DFT results

r²SCAN with HSE06 band edges predicts that a Mg vacancy defect in akimotoite (magnesium metasilicate) has a no. of unpaired electrons for defect charge -1 of 1 and a no. of unpaired electrons for defect charge -2 of 0.00. r²SCAN and HSE06 gives Ca₂Cu₃O₅ in Cmmm a highest LO frequency of the IR-active modes of 712 cm^-1.